Mg2 Mo3 O8 (P63mc), point defect Vac_O, site 2a at 0 0 0.08, in the growth that favours it most by r²SCAN with HSE06 band edges (remark: further charges may be stable) → formation energy at the VBM for charge state +1 0.75 eV, formation energy at the VBM for charge state 0 1.62 eV